[r2SCAN meta-GGA] Ca2RhIr3Sn4 (space group P-4m2): E_hull = 21 meV per atom, cohesive energy per atom = 4.95 eV/atom, electronic DOS g(EF) = 0.46 per eV per atom, γ_band = 10.7 mJ/(mol K²), theoretical density = 9.56 g/cc, DFT+SOC formation energy = -0.535 eV/atom
[PBEsol+DMFT] intermetallic Ti6AlSn (space group Pmm2): Sommerfeld coefficient γ = 21.848 mJ/(mol K²)
[r2SCAN meta-GGA] intermetallic La2Cu5Al5 (space group Pmmm): E_hull = 0.0 meV per atom, cohesive energy per atom = 4.23 eV/atom, electronic DOS g(EF) = 0.32 per eV per atom, γ_band = 9.1 mJ/(mol K²), theoretical density = 5.86 g/cc
[r2SCAN+rVV10] Mg2Cd2Te3Se (space group C2): phonon entropy at 50 K = 64.8 J/(mol K), phonon entropy at 100 K = 144.0 J/(mol K), phonon entropy at 200 K = 257.6 J/(mol K), phonon entropy at 298 K = 331.2 J/(mol K), phonon entropy at 600 K = 467.2 J/(mol K), phonon entropy at 1000 K = 568.8 J/(mol K)
[r2SCAN meta-GGA] intermetallic Ba6Zn5Ga (space group Cmmm): E_hull = 43 meV per atom, cohesive energy per atom = 2.07 eV/atom, electronic DOS g(EF) = 0.65 per eV per atom, γ_band = 18.2 mJ/(mol K²), theoretical density = 4.98 g/cc
[r2SCAN meta-GGA] La6MgGe2S14 (space group P3): phonon entropy at 50 K = 69 J/(mol K), phonon entropy at 100 K = 228 J/(mol K), phonon entropy at 200 K = 511 J/(mol K), phonon entropy at 298 K = 711 J/(mol K), phonon entropy at 600 K = 1092 J/(mol K), phonon entropy at 1000 K = 1382 J/(mol K)
[r2SCAN meta-GGA] TaNiIrZn (space group F-43m): E_hull = 53 meV per atom, cohesive energy per atom = 5.72 eV/atom, electronic DOS g(EF) = 0.07 per eV per atom, γ_band = 0.68 mJ/(mol K²), theoretical density = 14.65 g/cc, DFT+SOC formation energy = -0.422 eV/atom
[r2SCAN meta-GGA] Sc4Rh2PtAu (space group R-3m): E_hull = 44 meV per atom, cohesive energy per atom = 5.55 eV/atom, electronic DOS g(EF) = 0.53 per eV per atom, γ_band = 9.92 mJ/(mol K²), theoretical density = 9.18 g/cc, DFT+SOC formation energy = -1.040 eV/atom
[r2SCAN meta-GGA] strontium ruthenium germanide Sr3Ru2Ge7 (space group Cmmm): E_hull = 139 meV per atom, cohesive energy per atom = 4.15 eV/atom, electronic DOS g(EF) = 0.48 per eV per atom, γ_band = 13.7 mJ/(mol K²), theoretical density = 6.25 g/cc
[PBEsol+DMFT] manganese boride Mn2B (space group I4/mcm), (100) in-plane biaxial strain of -1%: Sommerfeld coefficient γ = 6.657 mJ/(mol K²); vs measured: unstrained Mn2B (phase not stated): Sommerfeld coefficient 13.761 mJ/(mol K²)
[r2SCAN meta-GGA] monoclinic Gd2O3 (space group C2/m): phonon entropy at 50 K = 11.5 J/(mol K), phonon entropy at 100 K = 36.0 J/(mol K), phonon entropy at 200 K = 84.0 J/(mol K), phonon entropy at 298 K = 122.5 J/(mol K), phonon entropy at 600 K = 201.5 J/(mol K), phonon entropy at 1000 K = 263.5 J/(mol K); vs measured: standard entropy 151.88 J/(mol K) (monoclinic, 298 K)
[r2SCAN meta-GGA] intermetallic MnFe3Ni6 (space group P21/m): E_hull = 25 meV per atom, cohesive energy per atom = 4.64 eV/atom, electronic DOS g(EF) = 0.53 per eV per atom, γ_band = 12.5 mJ/(mol K²), theoretical density = 8.50 g/cc
[r2SCAN meta-GGA] LiTl2IrO6 (space group C2/m): E_hull = 44 meV per atom, cohesive energy per atom = 4.00 eV/atom, electronic DOS g(EF) = 0.13 per eV per atom, γ_band = 3.1 mJ/(mol K²), theoretical density = 9.75 g/cc, DFT+SOC formation energy = -0.995 eV/atom
[r2SCAN meta-GGA] niobium aluminum boride Nb3AlB8 (space group P6/mmm): E_hull = 43 meV per atom, cohesive energy per atom = 6.61 eV/atom, electronic DOS g(EF) = 0.27 per eV per atom, γ_band = 7.6 mJ/(mol K²), theoretical density = 5.97 g/cc
[r2SCAN meta-GGA] intermetallic Mg16InAl12 (space group I-43m): E_hull = 29 meV per atom, cohesive energy per atom = 2.51 eV/atom, electronic DOS g(EF) = 0.31 per eV per atom, γ_band = 20.9 mJ/(mol K²), theoretical density = 2.38 g/cc
[r2SCAN+rVV10] PTe3Zr3 (space group P21/m): E_hull = 9 meV per atom, cohesive energy per atom = 5.39 eV/atom, electronic DOS g(EF) = 0.42 per eV per atom, γ_band = 6.93 mJ/(mol K²), theoretical density = 6.48 g/cc, DFT+SOC formation energy = -1.240 eV/atom
[PBEsol+DMFT] beryllium copper sulfide BeCu4S5 (space group R3m), (11-20) in-plane biaxial strain of -0.5%: Sommerfeld coefficient γ = 14.81 mJ/(mol K²)
[r2SCAN meta-GGA] intermetallic Cu2Ga (space group Pnma): E_hull = 34 meV per atom, cohesive energy per atom = 3.63 eV/atom, electronic DOS g(EF) = 0.24 per eV per atom, γ_band = 1.71 mJ/(mol K²), theoretical density = 8.74 g/cc
[PBEsol+DMFT] intermetallic MnRh2Al3 (space group P4/mmm): Sommerfeld coefficient γ = 52.332 mJ/(mol K²)
[r2SCAN+U] magnesium tungsten oxide Mg4W2O9 (space group C2/c): phonon entropy at 50 K = 12 J/(mol K), phonon entropy at 100 K = 50 J/(mol K), phonon entropy at 200 K = 153 J/(mol K), phonon entropy at 298 K = 252 J/(mol K), phonon entropy at 600 K = 472 J/(mol K), phonon entropy at 1000 K = 654 J/(mol K)
[PBEsol+DMFT] intermetallic NbPd (space group P4/mmm): Sommerfeld coefficient γ = 4.566 mJ/(mol K²)
[r2SCAN meta-GGA] ScCd7 (space group Cmcm): E_hull = 0.0 meV per atom, cohesive energy per atom = 1.57 eV/atom, electronic DOS g(EF) = 0.42 per eV per atom, γ_band = 7.84 mJ/(mol K²), theoretical density = 8.06 g/cc
[r2SCAN+rVV10] intermetallic BaCa3Pt (space group Pmn21): E_hull = 40 meV per atom, cohesive energy per atom = 3.45 eV/atom, electronic DOS g(EF) = 0.60 per eV per atom, γ_band = 7.10 mJ/(mol K²), theoretical density = 3.81 g/cc, DFT+SOC formation energy = -0.426 eV/atom
[r2SCAN+rVV10] La6IrTe5 (space group C2/m): E_hull = 0.0 meV per atom, cohesive energy per atom = 5.48 eV/atom, electronic DOS g(EF) = 0.58 per eV per atom, γ_band = 16.4 mJ/(mol K²), theoretical density = 6.93 g/cc, DFT+SOC formation energy = -1.682 eV/atom